{"formula": "Eu₃As₂S₈", "sg": "#167", "xc": "r²SCAN+rVV10", "net moment per formula unit [μB]": 0.00}
{"formula": "Na₂Li₂MgTl₅", "sg": "#127", "xc": "DFT (r2SCAN)", "net moment per formula unit [μB]": 0.00}